According to r²SCAN, a (010)-oriented surface of LaCuTeS in P21/c, #14 (top layer S, then Cu) has an outer atoms move out from slab middle (S) of -0.16 Å.

At the r²SCAN level, Zr2Mn3Fe in C2, #5 shows an electrons per atom (filled shells, Zr 4d) of 3.2, a band centre from the Fermi level (filled shells, Zr 4d) of -1.75 eV, an electrons per atom (filled shells, Mn 3d) of 5.7, a band centre from the Fermi level (filled shells, Mn 3d) of -2.60 eV, an electrons per atom (filled shells, Fe 3d) of 6.7 and a band centre from the Fermi level (filled shells, Fe 3d) of -2.34 eV.

According to r²SCAN+rVV10, Cs2RhBr4F2 in I4/mmm, #139 has an electron density of states mass of 3.5 m_e, an effective density of conduction states at 300 K of 1.6e+20 per cm³, a distance to the next conduction band of its spin of 1.23 eV, a distance to the conduction bottom of the other spin of 1.05 eV, a hole mass of 1.3 m_e and a hole density of states mass of 2.3 m_e.

At the r²SCAN+rVV10 level, Fm-3m Pd(100) on I4/mmm Sr2ZnN2(001), fit 2 shows a shortest distance across of 2.13 Å and an interface dipole of 3.54 eV.